| compound | space group | case | method | remark | result | lab value |
|---|---|---|---|---|---|---|
| GaAs grown at 875 °C with anion share 0.6, incorporating 35% AlAs and 10^19 beryllium atoms per cm³ | - | - | VASP (PBEsol with hybrid band edges) | in holes, at the solubility limit | base-10 logarithm of the doping limit per cm³ 19.55 | - |
| L12 Rh3Sc | - | - | isotropic Eliashberg theory in PBEsol | - | isotropic Migdal–Eliashberg critical temperature 0.5 K | - |
| trigonal LaOPZn | P3m1 | temperature: 300, grain: 20 | Boltzmann equation in r²SCAN | - | lattice thermal conductivity (κ_xx + κ_yy + κ_zz)/3 at room temperature (r2SCAN, BTE) 6.09 W m-1 K-1; 300 K lattice thermal conductivity (LTC) in the lowest-κ direction from r2SCAN Boltzmann transport calculations 5.05 W m-1 K-1; max/min LTC anisotropy at room temperature (DFT-r2SCAN + BTE) 1.31; average phonon linewidth-to-frequency ratio at room temperature from the Boltzmann transport equation with r2SCAN 2.3 %; ratio of coherence conductivity κ_c to total lattice thermal conductivity κ_L at room temperature (BTE with the r2SCAN functional) 2 %; lattice thermal conductivity κ_L at room temperature with 20 nm grains (r2SCAN) 2.3 W m-1 K-1 | - |
| rhombohedral AsF6K | R-3m | - | GW (G0W0@PBE) | - | calculated VBM–CBM gap 9.9 eV | - |
| YScN2 | P-4m2 | - | PBE0 | - | calculated direct band gap 3.832 eV | - |
| BaCu2Ge2 | I4/mmm | - | r²SCAN | - | net magnetic moment μ 0.0 μB per atom | - |
| trigonal F6Li2Ni | P312 | - | r²SCAN+U | - | mass density 3.44 g/cm3; decomposition energy (negative if stable) 19 meV per atom | - |
| CaCoO2 | Fd-3m | double counting: following, kelvin: 600 | PBEsol+DMFT at 600 K, paramagnetic | - | band gap of the paramagnetic state from DMFT 4.4 eV; largest screened local moment along one axis from paramagnetic DMFT 2.9 Bohr magnetons; maximum instantaneous local moment along a single axis (DMFT) 2.91 Bohr magnetons | - |
| tetragonal BiLaOS2 | P4/nmm | - | PBE | - | cell volume per atom 23 Å³ per atom | - |
| LiSrBi | P63/mmc | - | PBE | - | cell volume per atom 30 Å³ per atom | - |
| 2H-LiTaS2 | P63/mmc | - | r²SCAN | - | static dielectric constant 14 | - |
| trigonal AlInN2 | P3m1 | -3.6% biaxial strain in the (10-10) plane, other dimensions held | PBE | - | calculated VBM–CBM gap 1.2 eV | Al0.5In0.5N (alloy, wurtzite, P63mc): optical gap 2.56 eV (film, sputtered on sapphire, degenerate n-type 10^20-10^21 cm-3, Burstein-Moss shifted) |
| cubic AlO6SrTc | F-43m | - | PBEsol | without LO-TO splitting | highest-frequency Γ mode without LO–TO splitting 875 cm^-1 | - |
| ZnB2S4 | I-4 | temperature: 300, doping: 19 | a relaxation time of 10 fs in r²SCAN | - | maximum n-type power factor at room temperature (τ = 10 fs) 3.3 μW/(cm K²); power factor S²σ at optimal hole doping at room temperature for a relaxation time of 10 fs 42.4 μW/(cm K²) | - |
| KBaAs | F-43m | interstitial H | r²SCAN+rVV10 | - | binding energy of a single interstitial H atom -0.71 eV; partial atomic volume of a single added H atom 2.1 Å3; change in total magnetic moment of the cell on adding one H atom 0.61 Bohr magnetons | - |
| hexagonal N2NbTa | P-6m2 | - | MACE-MPA-0 (machine-learned potential) | without LO-TO splitting | highest-frequency Γ mode without LO–TO splitting 566 cm^-1 | - |
| rhombohedral AlB6Ta2 | R-3m | - | PBEsol | - | polycrystalline shear wave velocity 4.289 km s⁻¹; Debye temperature from elastic wave velocities 684.2 K | - |
| Rb2LiFe2S4 | C2/m | - | r²SCAN | - | mass density 3.23 g/cm3; decomposition energy (negative if stable) -14 meV per atom; E_coh 3.82 eV/atom | - |
| monoclinic Ba2CuO4Pd | C2/m | - | r²SCAN+rVV10 | - | mass density 6.41 g/cm3; decomposition energy (negative if stable) 11 meV per atom; E_coh 4.93 eV/atom | - |
| rhombohedral HNTh | R-3m | - | r²SCANh | - | formation energy -1.5 eV/atom | - |
| rhombohedral F4NaRb3 | R-3m | - | r²SCAN | - | E_coh 3.68 eV/atom | - |
| AlSb–GaSb alloy (4% GaSb) doped with Zn to 10^19.5 cm⁻³, grown at 450 °C, anion share 0.5 and a hydrogen partial pressure of 10^−3 bar, with a post-growth anneal at 350 °C | - | - | VASP (PBEsol) | - | base-10 logarithm of the hole concentration per cm³ 19.50; acceptor binding energy 0.0295 eV; log₁₀(compensating charge density/cm⁻³) 12.78; solute supersaturation Δμ -0.158 eV | - |
| rhombohedral B6MoNaNb | R3m | - | phonons alone in r²SCAN, at 300 K | - | electron mean free path λ at room temperature (r2SCAN) 24.0 nm | - |
| rhombohedral BCsSe3Sn | R3 | - | r²SCAN+rVV10 | - | cell volume per atom 31 Å³ per atom | - |
| triclinic F3Pb | P1 | - | r²SCAN | - | cell volume per atom 15 Å³ per atom | - |
| stannite Cu2CdSnSe4 | I-42m | - | r²SCAN+rVV10 | - | calculated VBM–CBM gap 0.0 eV | band gap 0.9 eV (stannite, 298 K) |
| tetragonal N2SbTh2 | I4/mmm | - | r²SCAN | - | mass density 8.94 g/cm3; decomposition energy (negative if stable) -28 meV per atom; E_coh 6.55 eV/atom; D(E_F) 0.18 per eV per atom | density 9.17 g/cm³ ((Na0.25Bi0.75)2O2Cl type, X-ray density) |
| Ti4Ni4PtGeSi2 | Pm | - | PBE | - | cell volume per atom 14 Å³ per atom | - |
| B2AsSb | P-4m2 | - | HSE06@PBE | - | calculated direct band gap 1.441 eV | - |
| HCN | Imm2 | - | r²SCAN+rVV10 | - | formation energy 0.3 eV/atom | - |
| tetragonal HfO2 | P4_2/nmc | - | PBE | doubtful | birefringence (n_e − n_o) -0.121 | - |
| Cs4PtAu3 | P2/m | - | r²SCAN+rVV10 | - | mass density 7.29 g/cm3; decomposition energy (negative if stable) 22 meV per atom; E_coh 2.85 eV/atom; D(E_F) 0.42 per eV per atom | - |